First-principles data

HSE06 hybrid DFT predicts that Cs$_{2}$SrCaBr$_{6}$ (Fm$\bar{3}$m) has a volume of the unit cell (40 atoms) of 1614 Å³. GFN1-xTB (tight binding) predicts that In$_{4}$P$_{3}$Bi (I$\bar{4}$2m) has a volume of the unit cell (Z = 2) of 478.2 Å³.